According to r2SCAN, Y4AlN3 [P63/mmc] has a D_calc of 5.05 g cm⁻³, an energy above the lowest-energy combination of other phases of 86 meV per atom, an atomization energy per atom of 5.82 eV per atom and a density of states at the Fermi level of 0.25 per eV per atom.
According to r2SCAN, Sr3Al2Ge2 [Immm] has a bulk modulus B of 44 GPa.
According to r2SCAN, Ti5NbC6 [C2/m] has a mean net atomic charge of Ti from Bader analysis of 1.79 e, a mean net atomic charge of Nb from Bader analysis of 1.93 e and a mean net atomic charge of C from Bader analysis of -1.81 e.
At the r²SCAN+U level, TlMnAlF6 [P312] shows a mn* parallel to the (001) plane of 0.92 m_e and an effective electron mass in the c direction of 1.2 m_e.
According to r2SCAN, LaScIn6 [P4/mmm] has a reflectivity (450 nm) of 65 %, a reflectivity (550 nm) of 71 %, a reflectivity (633 nm) of 72 % and a reflectivity (650 nm) of 72 %.
At the PBEsol level, Ag-site Li in AgAl4 [I4/mmm] (1 in 5) (remark: doubtful) shows a N(E) within ~0.4 eV of EF of 0.336 states/eV per atom.
According to r2SCAN, FeAl3Si2 [I4cm] has a mean net atomic charge of Fe from Bader analysis of -2.88 e, a mean net atomic charge of Al from Bader analysis of 1.57 e and a mean net atomic charge of Si from Bader analysis of -0.92 e.
According to r2SCAN, Mg2Zn2Sn [Cmmm] has a C_abs/V of a small sphere in water (400–700 nm) of 8.6 μm²/μm³ and a C_abs/V of a small sphere in water (700–1350 nm) of 3.0 μm²/μm³.
According to r2SCAN, the Os2TiAl(111) surface [P4/mmm] has a WF of 4.92 eV.
According to r²SCAN+rVV10 with dielectric-dependent hybrid r²SCAN band edges, CdSnP2(100) (I-42d) on ZnSnP2(100) (I-42d), fit 2 (remark: not checked against measurements) has a VBO (CdSnP2 relative to ZnSnP2) of -0.06 eV and a CBO (CdSnP2 relative to ZnSnP2) of -0.55 eV.
At the r2SCAN level, TiMnCoSn [F-43m] (+1.5% biaxial strain in the (001) plane) shows a D_calc of 8.357 g cm⁻³, a mean NN distance of 2.626 angstrom, a shortest Mn–neighbor distance in the first coordination shell of 2.626 angstrom, a maximum first-shell Mn–neighbour separation r_max of 2.626 angstrom and a strain along the (001) plane normal of -0.987 %.
At the r2SCAN level, NbW6Mo5 [Immm] shows an electronic density of states at the Fermi level N(EF) of 0.41 per eV per atom.
According to r2SCAN, InTiS2 [C2/m] has a ΔHf of -1.16 eV per atom.
According to r2SCAN, BaEu2PtO5 [P-4b2] (at 300 K) has a lattice thermal conductivity along the a axis of 1.9 W m-1 K-1, a b-direction phonon thermal conductivity kph of 1.9 W m-1 K-1 and a lattice part of the thermal conductivity along c of 2.6 W m-1 K-1.
According to r²SCAN+rVV10, the Pt2Ge3(100) (Pnma)/HfO2(101) (P42/nmc) interface (remark: this method failed a lab check: work of separation) has an interfacial work of separation of 1.00 J/m2.
According to r2SCAN, La2IrPtZn [P4/nmm] has a mean atomic volume of 23.9 Å^3/atom.
According to WC, MgZr3N [Pm-3m] has a frequency of the lowest Γ-point optical mode (negative values denote imaginary frequencies) of 175.1 cm⁻¹.
According to HSE06, as a correction to r²SCAN+rVV10, the CaRu2O6(0001) surface [P-31m] (remark: about 0.4 eV less on a face of like energy) has a surface ionization energy (HSE06) of 7.70 eV and a surface hybrid-functional (HSE06) electron affinity at the most stable facet of 5.35 eV.
According to r2SCAN, YMnIr [Imma] has a bulk modulus B of 128 GPa.
At the r²SCAN with HSE06 band edges level, a Zn-on-Al antisite in AgZn2AlSe4 [I-42m] (in the growth that favours it most) shows a defect formation energy at the valence band maximum (q = +1) of 1.07 eV, a defect formation energy at the valence band maximum (q = 0) of 1.09 eV and a defect formation energy at the valence band maximum (q = -1) of 1.29 eV.
According to r2SCAN, the TiSn2O4(111) surface [P42/mbc] (outermost layer O, subsurface O (out of SnO), Sn (out of SnO) and Sn, from the bulk band edges) has a surface EA of 3.77 eV.
At the r²SCAN+U level, Cr2SnTeO8 [Cmmm] shows a mean free path at which the normalized cumulative κph reaches 0.5 at 300 K in r²SCAN+U BTE calculations of 104.3 nm and a 4-phonon to total scattering rate ratio τ_4ph⁻¹/τ_tot⁻¹ for heat-carrying modes (phonon BTE, r2SCAN+U, 300 K) of 4.0 %.
At the r2SCAN level, TaCoPd [Cmcm] shows a computed electronic band gap of 0.00 eV.
According to LDA, SnMoSe4 [Cm] has a ΔHf of -0.29 eV per atom.